r2SCAN run on yttrium aluminum indium nitride YAl2InN4 in Pmmm, No. 47 finished: cell volume = 91.02 Å³, number of formula units Z = 1
r2SCAN+rVV10 run on NbCd31Te24Se8 in Cmm2, No. 35 finished: volume of the conventional unit cell (128 atoms) = 4212 Å³
r2SCAN run on Th3AsN3 in R-3, No. 148 finished: cell volume V (hexagonal axes, 42 atoms) = 914.3 Å³
r2SCAN+rVV10 run on ordered Cs0.5Rb0.5FeTe2 in P2/c, No. 13 finished: unit cell volume = 579.8 Å³, number of atoms in the cell = 16
r2SCAN run on Ba8Sb10O27 in R-3 finished: volume of the conventional unit cell (hexagonal axes) = 2079 Å³, number of formula units Z = 3
MACE-MPA-0 (machine-learned potential) run on PrLiIn5 intermetallic in P4/mmm, No. 123 finished: volume of the conventional unit cell = 176.0 Å³, number of atoms in the cell = 7, volume per atom = 25.14 Å³
MACE-MPA-0 (machine-learned potential) run on Li2BaHfO4 in I-42m finished: unit-cell volume (16 atoms) = 232.2 Å³
LDA run on ordered SnS0.25Se0.5Te0.25 in Pmmm, No. 47 finished: unit-cell volume = 209.8 Å³, number of atoms in the cell = 8
r2SCAN run on Sc4IrCu2Al intermetallic in R-3m, No. 166 finished: volume of the unit cell (hexagonal axes) = 421.1 Å³, number of formula units Z = 3
MACE-MPA-0+D3(BJ) (machine-learned potential) run on lithium bismuth oxide LiBiO2 in P21/m, No. 11 finished: volume of the unit cell = 119.7 Å³, number of atoms in the cell = 8
r2SCAN run on ordered Sr3Si0.5Ge0.5O in Pmn21, No. 31 finished: unit-cell volume = 516.8 Å³, number of atoms in the cell = 20
r2SCAN run on cadmium gold tin sulfide CdAu2SnS4 in Pmma, No. 51 finished: volume of the conventional unit cell = 382.9 Å³, number of atoms in the cell = 16, volume per atom = 23.93 Å³
r2SCAN run on lanthanum gallium aluminum silicide La2GaAl4Si in Amm2, No. 38 finished: volume of the conventional unit cell = 345.5 Å³, number of formula units Z = 2
MACE-MPA-0 (machine-learned potential) run on BiSbAs2O10 in P-1 finished: conventional cell volume (Z = 1) = 206.2 Å³, volume per atom = 14.73 Å³
r2SCAN run on copper nickel tin oxide Cu2NiSnO4 in C2/m, No. 12 finished: unit cell volume = 193.6 Å³, number of formula units Z = 2
r2SCAN run on gadolinium uranium oxide Gd2UO6 in Immm, No. 71 finished: conventional cell volume = 231.8 Å³, number of atoms in the cell = 18
PBEsol run on Ti2CS in P63/mmc finished: cell volume (8 atoms) = 96.97 Å³, volume per atom = 12.12 Å³
r2SCAN run on TaSi in Pnma finished: volume of the conventional unit cell = 121.3 Å³, number of atoms in the cell = 8
PET-OMAD-S+D3(BJ) (machine-learned potential) run on ordered Li0.5Rb0.5NaS in P4mm, No. 99 finished: unit cell volume (6 atoms) = 137.7 Å³
r2SCAN run on TmZnSn2 in P4/nmm finished: unit cell volume (8 atoms) = 185.3 Å³
PBEsol run on C15 Pt2La in Fd-3m, No. 227 finished: unit cell volume (Z = 8) = 464.4 Å³, volume per atom = 19.35 Å³
LDA run on lithium aluminum selenide LiAlSe2 in I-42d, No. 122 finished: unit cell volume = 354.8 Å³, number of formula units Z = 4
MACE-MPA-0 (machine-learned potential) run on Pb4Zn4S7Se in P3m1 finished: conventional cell volume = 440.8 Å³, number of formula units Z = 1
CHGNet 0.3.0 (machine-learned potential) run on TiTaMo3 intermetallic in Fmm2, No. 42 finished: cell volume V = 327.8 Å³, number of atoms in the cell = 20, volume per atom = 16.39 Å³